First-principles data

Q: What does DFT (r2SCAN) give for TaRhIrAl (space group I-4m2, #119)?
A: The average net Bader charge per Ta atom is 1.50 e, the average net Bader charge per Rh atom is -1.21 e, the average net Bader charge per Ir atom is -2.15 e and the average net Bader charge per Al atom is 1.86 e.

Q: What does r2SCAN+rVV10 give for KGaI2 (space group Cm, #8)?
A: The average net Bader charge per K atom is 0.82 e, the average net Bader charge per Ga atom is 0.55 e and the average net Bader charge per I atom is -0.68 e.

Q: What does r2SCAN+rVV10 give for SrSe2F10 (space group C2/c, #15)?
A: The average net Bader charge per Sr atom is 1.78 e, the average net Bader charge per Se atom is 2.45 e and the average net Bader charge per F atom is -0.67 e.

Q: What does DFT (r2SCAN) give for ScMgIrCu (space group F-43m, #216)?
A: The average net Bader charge per Sc atom is 1.58 e, the average net Bader charge per Mg atom is 1.59 e, the average net Bader charge per Ir atom is -2.40 e and the average net Bader charge per Cu atom is -0.77 e.